Calculated properties

With r²SCAN+rVV10, an upper bound, we obtain for Li2SnSe3 (space group #9) a depth of the polar well of 24.2 meV per atom and a barrier to reversing the polarisation of 65.9 meV per atom.